DFT results

crystal & space group & functional & result \\
\hline
Ba$_{2}$BiCoO$_{5}$ & P2$_{1}$ & r²SCAN+U & volume of the conventional unit cell 303.8 Å³; number of formula units Z 2 \\
TaNbWMo & F-43m & DFT-PBEsol & volume of the conventional unit cell 262.6 Å³; number of formula units Z 4; volume per atom 16.41 Å³ \\
TiNb4 & I4/m & r²SCAN+SOC & volume of the conventional unit cell (Z = 2) 178.2 Å³ \\
RbTlPb2Cl6 & R3 & DFT-r2SCAN & volume of the conventional unit cell (hexagonal axes, 30 atoms) 1025 Å³ \\
Mn$_{4}$NiSn$_{4}$ & P6$_{3}$/mmc & DFT-r2SCAN & volume of the conventional unit cell 342.7 Å³; number of atoms in the cell 18 \\
Fe$_{12}$Sn$_{3}$Sb & P$\bar{6}$m2 & DFT-r2SCAN & volume of the conventional unit cell 227.5 Å³; number of formula units Z 1 \\
CrRh$_{5}$Pd$_{2}$ & I4/mmm & DFT-r2SCAN & volume of the conventional unit cell 222.6 Å³; number of atoms in the cell 16 \\
LiFeP$_{2}$O$_{7}$ & P$\bar{1}$ & r²SCAN+U & volume of the conventional unit cell (22 atoms) 247.3 Å³ \\
Mg$_{3}$Ga$_{2}$P$_{4}$ & Pbam & DFT-r2SCAN & volume of the conventional unit cell (Z = 2) 366.5 Å³ \\
LiMgTeI & R3m & DFT (LDA) & volume of the conventional unit cell (hexagonal axes, 12 atoms) 380.2 Å³ \\
SbS$_{2}$ & C2/c & DFT-PBEsol & volume of the conventional unit cell (24 atoms) 555.9 Å³ \\
Rb$_{3}$AlO$_{3}$ & C2/m & DFT-r2SCAN & volume of the conventional unit cell 544.3 Å³; number of formula units Z 4 \\
SrN6 & Fddd & DFT-r2SCAN & volume of the conventional unit cell (56 atoms) 834.6 Å³ \\
Ba$_{2}$TiO$_{4}$ & I4/mmm & DFT-PBEsol & volume of the conventional unit cell 211.1 Å³; number of formula units Z 2; volume per atom 15.08 Å³ \\
Hf3ZrPt4Ga2Bi2 & C2 & DFT-HSE06 & volume of the conventional unit cell 504.5 Å³; number of formula units Z 2 \\
Sc$_{3}$IrPt$_{2}$ & C2/m & DFT-r2SCAN & volume of the conventional unit cell 208.2 Å³; number of formula units Z 2 \\
β-SrCN2 & R-3m & DFT-PBEsol & volume of the conventional unit cell (hexagonal axes) 203.2 Å³; number of formula units Z 3 \\
Ag$_{3}$PdF$_{6}$ & P2$_{1}$/c & DFT-r2SCAN & volume of the conventional unit cell 288.4 Å³; number of formula units Z 2 \\
MoPd$_{2}$Ge$_{3}$ & Pmc2$_{1}$ & DFT-r2SCAN & volume of the conventional unit cell (Z = 2) 189.5 Å³ \\
Rb$_{2}$YScSe$_{2}$S$_{2}$ & P2/m & DFT (LDA) & volume of the conventional unit cell (Z = 1) 205.6 Å³ \\
CrMo & Pm-3m & PET-OMAD-S (machine-learned potential) & volume of the conventional unit cell (Z = 1) 26.57 Å³ \\
NaLi$_{2}$YSb$_{2}$ & P$\bar{3}$m1 & DFT-PBEsol & volume of the conventional unit cell (6 atoms) 132.6 Å³; volume per atom 22.10 Å³ \\
hcp Li & P6$_{3}$/mmc & DFT-PBE & volume of the conventional unit cell (2 atoms) 40.24 Å³ \\
In$_{2}$Ga$_{2}$N$_{3}$Sb & Amm2 & DFT-PBE & volume of the conventional unit cell (Z = 2) 303.1 Å³ \\
Sr$_{2}$TaNbN$_{2}$O$_{4}$ & P4bm & MACE-MPA-0 (machine-learned potential) & volume of the conventional unit cell 272.7 Å³; number of formula units Z 2; volume per atom 13.63 Å³ \\
BaAu$_{2}$PbTe$_{4}$ & I222 & DFT-HSE06 & volume of the conventional unit cell 579.0 Å³; number of formula units Z 2 \\
Na$_{2}$Er$_{2}$B$_{2}$SeO$_{10}$ & P2$_{1}$/c & DFT-r2SCAN & volume of the conventional unit cell (Z = 2) 385.2 Å³ \\
Ag & Fm-3m & DFT (LDA) & volume of the conventional unit cell 65.25 Å³; number of atoms in the cell 4 \\
V2Pd4Au & C2/m & DFT-r2SCAN & volume of the conventional unit cell (14 atoms) 208.7 Å³ \\
Bi$_{2}$I$_{4}$O$_{13}$ & P2$_{1}$2$_{1}$2$_{1}$ & DFT-PBE & volume of the conventional unit cell 1280 Å³; number of formula units Z 4 \\
In4NP3 & Pmm2 & PET-OMat-S (machine-learned potential) & volume of the conventional unit cell (Z = 1) 187.7 Å³; volume per atom 23.46 Å³ \\
RuPt & Pmma & r²SCAN+rVV10 & volume of the conventional unit cell (Z = 2) 57.08 Å³; volume per atom 14.27 Å³ \\